MACE-MPA-0 (machine-learned potential) gives Ni3Co3Fe [R3m] a GH of 91.21 GPa, an E_Hill of 236.2 GPa, a C11 of 340.7 GPa, a C12 of 130.8 GPa, a C13 of 103.0 GPa and a C33 of 374.9 GPa. PBEsol gives Ti3N4 [R-3m] a GH of 71.18 GPa, an E_Hill of 193.9 GPa, a C11 of 401.9 GPa, a C12 of 209.9 GPa, a C13 of 151.3 GPa and a C33 of 315.4 GPa. PET-OMat-S (machine-learned potential) gives MoRuCo4 [F-43m] a GH of 103.9 GPa, an E_Hill of 253.4 GPa, a C11 of 296.4 GPa, a C12 of 77.51 GPa, a C44 of 100.4 GPa and a ν (Hill average) of 0.219. PET-OMAD-S (machine-learned potential) gives ZrHfGe2 [Pmc2_1] a GH of 65.48 GPa, an E_Hill of 167.1 GPa, a ν (Hill average) of 0.276, a longitudinal sound velocity vl (polycrystalline) of 4.713 km/s, a transverse elastic wave velocity in the polycrystal of 2.622 km/s and a ΘD (elastic) of 331.2 K. SevenNet-l3i5 (machine-learned potential) predicts that Cu2Ni2Co3Ru [P-1] has a GH of 75.79 GPa, an E_Hill of 204.2 GPa, a maximum zone-centre phonon frequency ω_max of the modelled cell of 294.5 1/cm, an alloy formation enthalpy from the Immm parent compounds RuNi5Cu2 and RuCo5Cu2 of 0.140 meV per atom, a ν (Hill average) of 0.347 and a longitudinal sound velocity vl (polycrystalline) of 5.855 km/s. MACE-MPA-0 (machine-learned potential) predicts that NiCoRh6 [P4/mmm] (1/1 SL) has a GH of 128.4 GPa, an E_Hill of 329.3 GPa, a ν (Hill average) of 0.282, a longitudinal sound velocity vl (polycrystalline) of 6.140 km/s, a transverse elastic wave velocity in the polycrystal of 3.383 km/s and a ΘD (elastic) of 470.3 K. PET-MAD-S 1.6 (machine-learned potential) gives Sn7Pb6Si [R3m] a GH of 15.31 GPa, an E_Hill of 40.46 GPa, a C11 of 60.86 GPa, a C12 of 27.42 GPa, a C13 of 24.31 GPa and a C33 of 65.57 GPa. PET-OMAD-S (machine-learned potential) gives IrPd2Mo [Cmcm] a GH of 100.5 GPa, an E_Hill of 267.3 GPa, a maximum zone-centre phonon frequency ω_max of the modelled cell of 227.9 1/cm, an alloy formation enthalpy from the P63/mmc parent compounds MoIr3 and MoPd3 of 43.29 meV per atom, a ν (Hill average) of 0.330 and a longitudinal sound velocity vl (polycrystalline) of 5.245 km/s. MACE-MPA-0 (machine-learned potential) predicts that Zn2SeO [P-4m2] has a GH of 28.02 GPa, an E_Hill of 75.31 GPa, a C11 of 135.4 GPa, a C12 of 53.49 GPa, a C13 of 66.93 GPa and a C33 of 88.74 GPa. PBEsol predicts that Al2InP2Sb [Cm] has a GH of 34.90 GPa, an E_Hill of 89.37 GPa, a ν (Hill average) of 0.281 and an empirically predicted hardness HV of 5.270 GPa. PET-OMat-S (machine-learned potential) gives Gd3Te2Se [P-3m1] (remark: not the ground state) a GH of 22.61 GPa, an E_Hill of 60.06 GPa, a C11 of 87.10 GPa, a C12 of 33.99 GPa, a C13 of 51.80 GPa and a C33 of 75.52 GPa. MACE-MPA-0 (machine-learned potential) gives Sc4GeSe2Te [P2/m] a GH of 44.21 GPa, an E_Hill of 107.8 GPa, a ν (Hill average) of 0.219, a longitudinal sound velocity vl (polycrystalline) of 4.923 km/s, a transverse elastic wave velocity in the polycrystal of 2.951 km/s and a ΘD (elastic) of 346.9 K. PET-OMat-S (machine-learned potential) predicts that BiIn2LaTe3S [Pm] has a GH of 10.27 GPa, an E_Hill of 26.19 GPa, a maximum zone-centre phonon frequency ω_max of the modelled cell of 217.1 1/cm, a ν (Hill average) of 0.275, a longitudinal sound velocity vl (polycrystalline) of 2.381 km/s and a transverse elastic wave velocity in the polycrystal of 1.327 km/s. PET-OMat-S (machine-learned potential) predicts that NiSrP6 [C2/m] has a GH of 24.02 GPa, an E_Hill of 61.14 GPa, a ν (Hill average) of 0.273, a longitudinal sound velocity vl (polycrystalline) of 4.771 km/s, a transverse elastic wave velocity in the polycrystal of 2.666 km/s and a ΘD (elastic) of 323.4 K. SevenNet-0 (machine-learned potential) gives GaInHf4N2 [P-6m2] a GH of 48.10 GPa, an E_Hill of 130.0 GPa, a C11 of 219.9 GPa, a C12 of 102.1 GPa, a C13 of 118.8 GPa and a C33 of 191.9 GPa. PBEsol predicts that Li2K3I5 [Imm2] has a GH of 4.88 GPa, an E_Hill of 12.98 GPa, a ν (Hill average) of 0.331, a longitudinal sound velocity vl (polycrystalline) of 2.414 km/s and a transverse elastic wave velocity in the polycrystal of 1.213 km/s.